DFT results

monoclinic Sn<sub>3</sub>NiLa<sub>3</sub> (C2/m, #12) was studied in r2SCAN, where its unit cell volume (28 atoms) equals 790.2 Å³.

Within r2SCAN, tetragonal CuKSe (P4/nmm, #129) is found to have a cell volume of 136.8 Å³ and a number of atoms in the cell of 6.

Within r2SCAN, K5Pb2F13 (C2/m) is found to have a unit cell volume (Z = 2) of 699.2 Å³.

Within LDA, orthorhombic MgRb<sub>2</sub>I<sub>3</sub>Cl (Immm, #71) is found to have a unit cell volume (14 atoms) of 497.5 Å³ and a volume per atom of 35.53 Å³.